Computed values

| Crystal | Space group | Functional | Result |
|---|---|---|---|
| TaNbO5 | Pmm2 | MACE-MPA-0 (machine-learned potential) | unit-cell volume (Z = 2) 202.1 Å³ |
| C18H10F8 | P-1 | r2SCAN+rVV10 | unit cell volume (Z = 1) 362.2 Å³ |
| alpha-Hf2O(PO4)2 | C2/m | r²SCAN | conventional cell volume (Z = 4) 678.6 Å³; volume per atom 13.05 Å³ |
| V2Ru3Ge2 | R3m | PET-OMAD-S (machine-learned potential) | unit-cell volume (hexagonal axes, 21 atoms) 298.9 Å³ |
| RbSnF3 | R3m | r²SCAN | volume of the unit cell (hexagonal axes, Z = 3) 321.8 Å³ |
| orthorhombic LaScO3 | Pnma | r²SCAN | volume of the conventional unit cell 266.4 Å³; number of atoms in the cell 20 |
| La6Ge3N2 | I4/mmm | r²SCAN | unit cell volume (22 atoms) 600.8 Å³ |
| W2ZrN3 | P3m1 | PET-OMAD-S (machine-learned potential) | conventional cell volume (Z = 2) 151.0 Å³ |
| LiBaBi | P-6m2 | SevenNet-0 (machine-learned potential) | unit-cell volume (Z = 1) 102.8 Å³; volume per atom 34.28 Å³ |
| Pt2CuB | Immm | r²SCAN | cell volume 198.9 Å³; number of atoms in the cell 16 |
| Ir3PtRh4 | R-3m | MACE-MPA-0 (machine-learned potential) | unit cell volume (hexagonal axes, Z = 3) 344.6 Å³ |
| In4BAs3Sb2 | Cm | SG4 | unit cell volume (20 atoms) 536.3 Å³ |
| Ca2PtAuP2 | P-6m2 | HSE06 | cell volume (6 atoms) 122.8 Å³ |
| ordered CuIn0.25Ga0.75O2 | P-3m1 | SevenNet-l3i5 (machine-learned potential) | volume of the unit cell 192.8 Å³; number of atoms in the cell 16 |
| K3Na6AsP2 | Immm | PBEsol | conventional cell volume (24 atoms) 564.7 Å³; volume per atom 23.53 Å³ |
| SrMgZnGa2 | I-4m2 | MACE-MPA-0 (machine-learned potential) | cell volume V 228.2 Å³; number of formula units Z 2 |
| Sr3SiO | Pnma | r²SCAN | cell volume 513.0 Å³; number of formula units Z 4; volume per atom 25.65 Å³ |
| Pb2SnS3 | Imm2 | PBEsol | conventional cell volume 301.3 Å³; number of atoms in the cell 12; volume per atom 25.11 Å³ |
| Bi2ZnB2O7 | Pba2 | r²SCAN | unit cell volume 584.6 Å³; number of atoms in the cell 48; volume per atom 12.18 Å³ |
| Al | Fm-3m | PBEsol | conventional cell volume (4 atoms) 64.92 Å³ |
| alpha-SnO | - | LDA | unit cell volume 66.66 Å³; number of formula units Z 2 |
| Ni4In5Sn3 | P-43m | HSE06 | volume of the unit cell 233.7 Å³; number of formula units Z 1 |
| TaNb2 | Fmmm | PBE | volume of the conventional unit cell 218.6 Å³; number of atoms in the cell 12; volume per atom 18.22 Å³ |
| BaBeSn2S6 | P1 | r²SCAN | cell volume V (10 atoms) 247.1 Å³ |